When cubic CaMg3S4 (space group #221) is calculated with PET-OMAD-S (machine-learned potential), the shear modulus (VRH average) is 48.87 GPa, the VRH-averaged elastic modulus E is 120.5 GPa, the Γ-point frequency of the computational cell's topmost phonon branch is 357.3 cm⁻¹, the E_mix (ref. CaS and MgS, both Fm-3m) is 55.14 meV atom⁻¹, the VRH Poisson's ratio is 0.233 and the polycrystalline longitudinal sound velocity is 7.252 km s⁻¹.

We ran PBE force theorem, mean field on tetragonal CrF4RbTl (space group #119) (transition: Néel) and found that its T_N (MFA, magnetic force theorem) is 177 K.